First-principles data

Within r²SCAN+rVV10, a tetragonal HfO2(001)/cubic GaAs(100) junction is found to have an ideal work of separation (W_sep) of 0.512 J/m², a minimum distance across the interface d_min of 1.98 Å and a dipole-induced potential shift at the interface of -0.424 eV. A silicon-for-aluminum substitution (Si_Al) in a-O0.625Al0.25Hf0.125 was studied in HSE06 hybrid DFT (remark: this method failed its lab check; a learned potential made the glass; the carrier often lies away from the defect), where its std. dev. of the +1/0 charge transition level (above VBM, over sites) equals 0.18 eV.